Computed values

1. Cu3LaO4 (Pm-3n): DFT-PBEsol mean surface energy of the equilibrium shape 0.79 J/m², share of the equilibrium shape on its main form of face 100 %, flatness of the equilibrium shape 1, elongation of the equilibrium shape 1, sphericity of the equilibrium shape 0.95, formation energy of a 5 nm particle -1.374 eV per atom